DFT results

Na6GaAs3 (P-1); r²SCAN shifted to the HSE06 gap; static refractive index n(0): 2.69; high-frequency relative permittivity: 7.25; refractive index at 589 nm: 3.20; long-wavelength Δn: 0.430; optical birefringence at 589 nm: 0.480; photon energy at which the direct absorption coefficient reaches 1 μm⁻¹: 1.38 eV
Zr₃Pt₃As₄ (I4̄3d); r²SCAN shifted to the HSE06 gap; static refractive index n(0): 4.54; high-frequency relative permittivity: 20.6; refractive index at 589 nm: 6.13; photon energy at which the direct absorption coefficient reaches 1 μm⁻¹: 1.73 eV; theoretical absorption threshold measured from the band-gap energy: 0.14 eV; photon energy at which the direct absorption coefficient reaches 10 μm⁻¹: 1.83 eV
Mn₅Fe₄O₁₂ (P1̄); r²SCAN+U shifted to the HSE06 gap; static refractive index n(0): 2.31; high-frequency relative permittivity: 5.35; refractive index at 589 nm: 2.78; long-wavelength Δn: 0.183; optical birefringence at 589 nm: 0.150; photon energy at which the direct absorption coefficient reaches 1 μm⁻¹: 2.02 eV
SrZrCl₆ (R3̄); r²SCAN+rVV10 shifted to the HSE06 gap; static refractive index n(0): 1.82; high-frequency relative permittivity: 3.33; refractive index at 589 nm: 1.87; long-wavelength Δn: 0.001; optical birefringence at 589 nm: 0.001; Abbe's number: 26
CsRh(HF₂)F₄ (P1̄); r²SCAN shifted to the HSE06 gap; static refractive index n(0): 1.60; high-frequency relative permittivity: 2.57; refractive index at 589 nm: 1.63; long-wavelength Δn: 0.154; optical birefringence at 589 nm: 0.174; photon energy at which the direct absorption coefficient reaches 1 μm⁻¹: 2.65 eV
C8H20N6O4S2 (P-1); r²SCAN+rVV10 shifted to the HSE06 gap; static refractive index n(0): 1.71; high-frequency relative permittivity: 2.94; refractive index at 589 nm: 1.74; long-wavelength Δn: 0.261; optical birefringence at 589 nm: 0.290; Abbe's number: 35
ZnTiAs₂O₆ (Pm); r²SCAN shifted to the HSE06 gap; static refractive index n(0): 2.03; high-frequency relative permittivity: 4.13; refractive index at 589 nm: 2.09; long-wavelength Δn: 0.168; optical birefringence at 589 nm: 0.200; Abbe's number: 23
Rb₂LiLuSb₂ (Ibam); r²SCAN+rVV10 shifted to the HSE06 gap; static refractive index n(0): 2.52; high-frequency relative permittivity: 6.37; refractive index at 589 nm: 2.99; long-wavelength Δn: 0.160; optical birefringence at 589 nm: 0.419; photon energy at which the direct absorption coefficient reaches 1 μm⁻¹: 2.33 eV
Rb2CaBe2Se4 (C2/m); r²SCAN+rVV10 shifted to the HSE06 gap; static refractive index n(0): 2.13; high-frequency relative permittivity: 4.54; refractive index at 589 nm: 2.21; long-wavelength Δn: 0.036; optical birefringence at 589 nm: 0.043; Abbe's number: 19
C₄H₆CoO₆ (P2₁/c); r²SCAN+U+rVV10 shifted to the HSE06 gap; static refractive index n(0): 1.64; high-frequency relative permittivity: 2.69; refractive index at 589 nm: 1.66; long-wavelength Δn: 0.051; optical birefringence at 589 nm: 0.054; Abbe's number: 53
Ba₄ZrAs₄ (P4₂/nmc); r²SCAN+rVV10 shifted to the HSE06 gap; static refractive index n(0): 2.86; high-frequency relative permittivity: 8.15; refractive index at 589 nm: 3.57; long-wavelength Δn: 0.052; optical birefringence at 589 nm: 0.186; photon energy at which the direct absorption coefficient reaches 1 μm⁻¹: 1.59 eV
CaMn2(P2O7)2 (P1); r²SCAN+U shifted to the HSE06 gap; static refractive index n(0): 1.75; high-frequency relative permittivity: 3.05; refractive index at 589 nm: 1.79; long-wavelength Δn: 0.180; optical birefringence at 589 nm: 0.229; Abbe's number: 18